DFT results

Co2RuSc12Si2Sn (space group Immm) by r2SCAN => unit cell volume (Z = 2) 728.3 Å³
Ni2PdBe2 (space group I4/mmm) by r2SCAN => unit cell volume (10 atoms) 100.2 Å³
B10Hf4PbTi2Tl (space group Pmn2_1) by r2SCAN => unit cell volume 423.4 Å³, number of formula units Z 2, volume per atom 11.76 Å³
Ni5PSi2Sr (space group Cmcm) by r2SCAN => unit cell volume 496.1 Å³, number of formula units Z 4
SrCa (space group Pmma) by PET-OMAD-S (machine-learned potential) => unit cell volume (4 atoms) 184.1 Å³
CdTc2Te3 (space group I-4m2) by r2SCAN+rVV10 => unit cell volume 341.3 Å³, number of formula units Z 2, volume per atom 28.44 Å³
orthorhombic tridymite (O2Si) (space group C222_1) by PBE => unit cell volume (Z = 8) 376.7 Å³
BaIr2O6 (space group P-31m) by PET-OMat-S (machine-learned potential) => unit cell volume 141.5 Å³, number of atoms in the cell 9
BiLiO2 (space group Ibam) by r2SCAN+rVV10 => unit cell volume 456.3 Å³, number of atoms in the cell 32, volume per atom 14.26 Å³
Ta2O5 (space group Cmmm) by PET-OMAD-S (machine-learned potential) => unit cell volume (14 atoms) 192.9 Å³, volume per atom 13.78 Å³
Cl4MnRb2 (space group I4/mmm) by PET-OMat-S (machine-learned potential) (remark: not the ground state) => unit cell volume 426.6 Å³, number of formula units Z 2, volume per atom 30.47 Å³
BiNaS2 (space group Fd-3m) by r2SCAN => unit cell volume (Z = 16) 1524 Å³
4H-Ge by r2SCAN => unit cell volume 182.6 Å³, number of atoms in the cell 8
Hg4SSe3 (space group Pm) by r2SCAN => unit cell volume 229.4 Å³, number of formula units Z 1
TaWTiN3 (space group P-6) by MACE-MPA-0 (machine-learned potential) => unit cell volume 63.93 Å³, number of atoms in the cell 6
Cs4GeSe4 (space group P-43n) by r2SCAN+rVV10 => unit cell volume (Z = 8) 2878 Å³
CsRb2Bi (space group Fm-3m) by r2SCAN+rVV10 => unit cell volume (Z = 4) 720.2 Å³
BePd3 (space group I-42m) by r2SCAN => unit cell volume (32 atoms) 419.2 Å³
Ba5Ni2 (space group C2/c) by r2SCAN => unit cell volume 1151 Å³, number of atoms in the cell 28
Al3As2Ga3N4 (space group P3m1) by PBEsol => unit cell volume 170.3 Å³, number of formula units Z 1, volume per atom 14.19 Å³
O6SnSr2Zr (space group P4/mmm) by rigid-ion Morse (force field) => unit cell volume (10 atoms) 139.5 Å³, volume per atom 13.95 Å³
BrCl2INiRb2 (space group Amm2) by r2SCAN => unit cell volume (Z = 2) 492.6 Å³
Zr3C2 (space group P63/mmc) by r2SCAN => unit cell volume (Z = 2) 158.9 Å³
BBaCl2GaO3 (space group P6_3/m) by PBEsol => unit cell volume (Z = 2) 262.2 Å³